At the DFT (r2SCAN) level, monoclinic calcium palladium indium oxide (Ca₂PdInO₆) (#14) shows a calculated band gap of 0.00 eV. According to DFT (r2SCAN), rhombohedral intermetallic Hf₂Co₃Ru (#166) has a resistivity times mean free path along worst axis of 12.8 ×10⁻¹⁶ Ω m² and a spin polarisation of current of 31 %. According to DFT (r2SCAN), recoil-free γ-ray resonance absorption by tin-119 in monoclinic intermetallic In₅Ga₂Sn₄ (#12) has a mean isomer shift against CaSnO3 or SnO2 of 2.65 mm/s. According to DFT (r2SCAN), VSnSb (Fddd) has a resistivity times mean free path along worst axis of 57.8 ×10⁻¹⁶ Ω m². According to hybrid DFT (HSE06), Zn3Al2Te6 (R3) has a calculated band gap of 2.53 eV. According to DFT (r2SCAN), K2Li2NpO4 (C2/m) has an energy above hull of 26 meV/atom, a cohesive energy of 4.68 eV/atom, a density of 5.06 g/cm³ and a formation energy with spin-orbit coupling of -2.390 eV/atom. According to DFT (r2SCAN), tetragonal intermetallic SrYZn₂ (#123) has a reflectance (450 nm) of 54 %, a reflectance (550 nm) of 54 %, a reflectance (633 nm) of 52 % and a reflectance (650 nm) of 53 %. According to hybrid DFT (HSE06), O 1s core electrons in monoclinic ruthenium tetroxide (#15) has a binding energy from the valence band top of 527.09 eV. At the OFR2 level, Sc6BC (P2/m) (remark: doubtful: it includes the strain energy of another functional's geometry) shows a formation energy of -0.19 eV/atom. At the DFT (r2SCAN) level, tetragonal intermetallic NbNi₆Ga (#123) shows a reflectance (450 nm) of 61 %, a reflectance (550 nm) of 60 %, a reflectance (633 nm) of 68 % and a reflectance (650 nm) of 69 %. At the r2SCAN+rVV10 level, BiAuS2 (R-3m) shows a formation energy of -0.21 eV/atom. According to r2SCAN with HSE06 band edges, a potassium substitutional on rubidium in H5PdRb3 (P4/mbm, #127) (Wyckoff site 4h, x = 0.18, y = 0.68, z = 0.5) has a transition level above valence band (+2/0) of 1.10 eV and a transition level below conduction band (+2/0) of 2.70 eV. At the DFT (r2SCAN) level, tetragonal intermetallic Hf₄FeCu (#123) shows a calculated band gap with spin-orbit coupling of 0.00 eV. At the DFT (r2SCAN) level, trigonal cesium rubidium osmium fluoride (CsRbOsF₆) (#149) shows an energy above hull of 67 meV/atom, a cohesive energy of 4.11 eV/atom, a density of 4.14 g/cm³ and a formation energy with spin-orbit coupling of -2.478 eV/atom. According to hybrid DFT (HSE06), triclinic intermetallic HfPd₇Au₄ (#2) has a calculated band gap of 0.00 eV. At the r2SCAN with spin–orbit coupling level, electrons in Ag2BO2F (Cmcm) shows a Seebeck coefficient at 300 K (doping 1e+18 per cm³) of -466 μV/K, a Seebeck coefficient at 300 K (doping 1e+19 per cm³) of -272 μV/K, a Seebeck coefficient at 300 K (doping 1e+20 per cm³) of -104 μV/K and a Seebeck coefficient at 300 K (doping 1e+21 per cm³) of -25 μV/K. According to DFT (r2SCAN), monoclinic intermetallic Au₃Zn₅ (#12) has an absorption of a small sphere in water (400 to 700 nm) of 8.3 μm²/μm³ and an absorption of a small sphere in water (700 to 1350 nm) of 2.6 μm²/μm³. According to r2SCAN+rVV10, InSe3 (P1) (at 600 K) has a frequency below which heat is carried (50%) of 27 cm-1 and a frequency below which heat is carried (90%) of 66 cm-1. At the sX-LDA level, monoclinic Mg₄STe₃ (#8) shows a calculated band gap of 2.20 eV. According to DFT (r2SCAN), tetragonal intermetallic SrZnGa₂Al (#119) has a volume of 20.4 Å³/atom. At the DFT (r2SCAN) level, orthorhombic yttrium nickel antimonide (YNi₅Sb₃) (#63) shows an electrons per atom (filled shells, Y 4d) of 2.3, a band centre from the Fermi level (filled shells, Y 4d) of -2.94 eV, an electrons per atom (filled shells, Ni 3d) of 9.0, a band centre from the Fermi level (filled shells, Ni 3d) of -1.92 eV, an electrons per atom (filled shells, Sb 5s) of 1.6 and a band centre from the Fermi level (filled shells, Sb 5s) of -10.45 eV. At the HSE12 level, rhombohedral intermetallic Au₆In₅Bi (#155) (+3% [1-100] uniaxial strain) shows a volume of 23.0 Å³/atom. According to DFT (r2SCAN), rhombohedral titanium gallium oxide (Ti₂GaO) (#160) (remark: without LO-TO splitting) has a highest zone-center phonon frequency of 509 cm-1. According to DFT (r2SCAN), Tl2PbRh2O6 (C2/m) has a formation energy of -0.90 eV/atom.